DFT results

Task: estimate the r2SCAN result for fcc scandium(III) hydride.
Answer: bare conduction-electron plasma energy Ep 2.59 eV, lowest volume plasmon energy Ep 9.11 eV, negative of the ratio of the real to the imaginary part of the permittivity at 633 nm 0.06, solar absorptivity of the opaque material 44 %, visible transmittance T_vis at a film thickness of 10 nm 29 % and average imaginary part of the interband relative permittivity (800–2500 nm) 37

Q: What does r2SCAN give for ScRh2In (P4/mmm, no. 123)?
A: The bare conduction-electron plasma energy Ep is 2.53 eV, the minimum unscreened plasma energy over polarizations is 2.29 eV, the lowest volume plasmon energy Ep is 12.42 eV, the interband absorption edge is 0.41 eV, the solar absorptivity of the opaque material is 44 % and the visible transmittance T_vis at a film thickness of 10 nm is 22 %.

Q: What does r2SCAN give for Ca2Al (I4/mmm)?
A: The bare conduction-electron plasma energy Ep is 4.58 eV, the minimum unscreened plasma energy over polarizations is 4.39 eV, the lowest volume plasmon energy Ep is 10.82 eV, the negative of the ratio of the real to the imaginary part of the permittivity at 633 nm is 1.1, the solar absorptivity of the opaque material is 34 % and the visible transmittance T_vis at a film thickness of 10 nm is 53 %.

Task: estimate the r2SCAN result for CuIn2 (Fddd, no. 70).
Answer: bare conduction-electron plasma energy Ep 7.31 eV, minimum unscreened plasma energy over polarizations 6.76 eV, lowest volume plasmon energy Ep 12.08 eV, negative of the ratio of the real to the imaginary part of the permittivity at 633 nm 1.2, solar absorptivity of the opaque material 18 % and visible transmittance T_vis at a film thickness of 10 nm 13 %

Task: estimate the r2SCAN result for Zn5Ga2Al (Pbam).
Answer: bare conduction-electron plasma energy Ep 10.82 eV, minimum unscreened plasma energy over polarizations 10.34 eV, lowest volume plasmon energy Ep 13.54 eV, negative of the ratio of the real to the imaginary part of the permittivity at 633 nm 0.99, solar absorptivity of the opaque material 11 % and visible transmittance T_vis at a film thickness of 10 nm 9 %

Task: estimate the r2SCAN result for Ca2AgAu4Sn3 (P-4m2, no. 115).
Answer: bare conduction-electron plasma energy Ep 4.98 eV, minimum unscreened plasma energy over polarizations 4.50 eV, lowest volume plasmon energy Ep 10.54 eV, negative of the ratio of the real to the imaginary part of the permittivity at 633 nm 0.29, solar absorptivity of the opaque material 37 % and visible transmittance T_vis at a film thickness of 10 nm 27 %

Q: What does r2SCAN give for Au3InAl (P21/m, no. 11)?
A: The bare conduction-electron plasma energy Ep is 6.75 eV, the minimum unscreened plasma energy over polarizations is 6.35 eV, the negative of the ratio of the real to the imaginary part of the permittivity at 633 nm is 1.2, the solar absorptivity of the opaque material is 20 %, the visible transmittance T_vis at a film thickness of 10 nm is 21 % and the width of the hyperbolic region is 0.00 eV.

Task: estimate the r2SCAN result for NbPtAu (Cmcm, no. 63).
Answer: bare conduction-electron plasma energy Ep 5.06 eV, minimum unscreened plasma energy over polarizations 3.67 eV, lowest volume plasmon energy Ep 12.73 eV, negative of the ratio of the real to the imaginary part of the permittivity at 633 nm 0.25, solar absorptivity of the opaque material 36 % and visible transmittance T_vis at a film thickness of 10 nm 21 %